First-principles data

When aluminum on the silicon site in CaHNaO4Si (space group #4) is calculated with r2SCAN with HSE06 band edges (remark: further charges may be stable), the (0/-1) defect level above the top of the valence band is 1.95 eV and the (0/-1) defect level below the bottom of the conduction band is 4.35 eV.

We ran PBE0 on O on N's site next to a vacancy of N in beta-Si3N4 (space group P63/m) (remark: the host may rearrange around O_N–v_N(-3); the host may rearrange around O_N–v_N(-4); O_N–v_N(-4) may not be converged) and found that its (-3/-4) defect level above the top of the valence band is 5.71 eV.

We ran r2SCAN on a defect pair of hydrogen at an interstitial site and chlorine on the tellurium site in TeZn (space group #216) and found that its (+2/0) defect level above the top of the valence band is 0.09 eV.

When Bi on Ba's site in BaBi2O4 (space group C2/m) is calculated with DD-RSH-CAM (remark: further charges may be stable), the (+3/+1) defect level above the top of the valence band is 0.94 eV and the (+3/+1) defect level below the bottom of the conduction band is 3.60 eV.

We ran HSE06 on a silver monovacancy in AgCuIn2S4 (space group #121) and found that its (0/-1) defect level above the top of the valence band is 0.08 eV and its (0/-1) defect level below the bottom of the conduction band is 1.00 eV.

We ran r2SCAN on a defect pair of phosphorus on the silicon site and nitrogen on the carbon site in 3C-CSi and found that its (+2/0) defect level above the top of the valence band is 1.53 eV.

We ran PBE0 on lithium on the gallium site in monoclinic Ga2O3 and found that its (+1/0) defect level above the top of the valence band is 1.44 eV, its (0/-1) defect level above the top of the valence band is 1.73 eV and its (-1/-2) defect level above the top of the valence band is 2.00 eV.

When a defect pair of lithium on the aluminum site and calcium on the aluminum site in wurtzite AlN is calculated with HSE06, the (0/-2) defect level above the top of the valence band is 1.66 eV, the (0/-2) defect level below the bottom of the conduction band is 3.94 eV, the (-2/-3) defect level above the top of the valence band is 2.65 eV and the (-2/-3) defect level below the bottom of the conduction band is 2.95 eV.

We ran HSE06 on an oxygen interstitial in ordered Hf0.25Zr0.75O2 (space group #121) and found that its (0/-2) defect level above the top of the valence band is 2.38 eV and its (0/-2) defect level below the bottom of the conduction band is 3.46 eV.

We ran HSE06 on a defect pair of substitutional platinum and substitutional germanium in Si-I and found that its (+2/+1) defect level above the top of the valence band is 0.10 eV, its (+2/+1) defect level below the bottom of the conduction band is 1.05 eV, its (+1/0) defect level above the top of the valence band is 0.41 eV, its (+1/0) defect level below the bottom of the conduction band is 0.73 eV, its (0/-1) defect level above the top of the valence band is 0.90 eV and its (0/-1) defect level below the bottom of the conduction band is 0.24 eV.

When chlorine on the oxygen site in O12P4RbTm (space group #14) (Wyckoff position 4e at (0.16, 0.71, 0.1)) is calculated with r2SCAN with HSE06 band edges (remark: 4f levels left out), the (+1/-1) defect level above the top of the valence band is 4.32 eV and the (+1/-1) defect level below the bottom of the conduction band is 3.26 eV.

We ran r2SCAN on Sr vacancy in amorphous SrTiO3 (mean over sites) (remark: the same calculation in HSE06 failed its lab check; a learned potential made the glass) and found that its (0/-1) defect level above the top of the valence band is 1.01 eV, its (-1/-2) defect level above the top of the valence band is 0.62 eV and its (0/-2) defect level above the top of the valence band is 0.82 eV.